Calculated properties

[SevenNet-0 (machine-learned potential)] trigonal PbAs2O6 (space group P-31m): unit-cell volume = 119.4 Å³, number of atoms in the cell = 9, volume per atom = 13.27 Å³
[SevenNet-l3i5 (machine-learned potential)] rhombohedral Fe8Al3 (space group R-3m): unit-cell volume (hexagonal axes, 33 atoms) = 396.6 Å³
[rev-vdW-DF2] rhombohedral Zr3NbS8 (space group R-3m): unit-cell volume (hexagonal axes, Z = 3) = 790.9 Å³
[r²SCAN+U] orthorhombic Ba3Fe2TiO8 (space group Ama2): unit-cell volume = 804.7 Å³, number of atoms in the cell = 56
[r2SCAN] Fe4Rh3Pt2 (space group C2/m): unit-cell volume = 248.0 Å³, number of formula units Z = 2, volume per atom = 13.78 Å³
[rev-vdW-DF2] monoclinic potassium metasilicate (K2SiO3) (space group P21/c): unit-cell volume = 1204 Å³, number of atoms in the cell = 72
[MACE-MPA-0 (machine-learned potential)] LiZnCdGaSe4 (space group I-4): unit-cell volume (16 atoms) = 406.9 Å³
[r2SCAN] orthorhombic BaTiMnP2O (space group Pmmm): unit-cell volume = 111.5 Å³, number of formula units Z = 1
[r2SCAN] hexagonal zirconium monotelluride (ZrTe) (space group P-6m2): unit-cell volume (Z = 1) = 48.53 Å³
[r2SCAN] hexagonal AuNi4In3 (space group P-6m2) (remark: doubtful): unit-cell volume = 134.6 Å³, number of formula units Z = 1
[vdW-DF-cx] tetragonal Sc3AlN4 (space group I4/mmm): unit-cell volume = 170.3 Å³, number of formula units Z = 2
[PBEsol+D3] monoclinic NaAgO2 (space group C2/m): unit-cell volume (Z = 2) = 101.2 Å³